DFT-PBEsol predicts that monoclinic K₂BiSbS₂Te₂ (space group P2₁/m) (2 + 2 superlattice) has a density of 4.969 g cm⁻³, an average nearest-neighbor distance of 2.928 Å, a lattice constant a of 8.091 Å, a cell parameter along the b axis of 4.271 Å, a cell parameter along the c axis of 14.50 Å and a lattice angle β of the conventional cell of 103.8 °.

DFT (r2SCAN) predicts that orthorhombic LiN (space group Immm) has a solar absorptance αs (opaque) of 45 %, a visible light transmittance of a 10 nm film of 53 %, a hyperbolic bandwidth of 2.03 eV and a mean ε2 over 800–2500 nm (interband only, no Drude term) of 9.5.

DFT (r2SCAN) gives rhombohedral CaLa₂HfO₆ (space group R3) (remark: without LO-TO splitting) a maximum zone-center phonon frequency (no LO-TO splitting) of 667 cm^-1.

DFT (r2SCAN) gives Ca3GaN3 (space group Cmcm) an rms vibrational amplitude of calcium along a single axis at T = 298 K of 0.083 Å, an rms vibrational amplitude of gallium along a single axis at T = 298 K of 0.074 Å and an rms vibrational amplitude of nitrogen along a single axis at T = 298 K of 0.087 Å.